r2SCAN+rVV10 run on C6H12MnN8O2 [C2/c] finished: bulk modulus = 20 GPa
DFT (PBEsol) run on CaAgAs [I41md] finished: bulk modulus = 62 GPa
SevenNet-l3i5 (machine-learned potential) run on Nb5W4 [I4/mmm] finished: bulk modulus = 209 GPa
r2SCAN+rVV10 run on C4H8Cl2O2Sn [P21/c] finished: bulk modulus = 13 GPa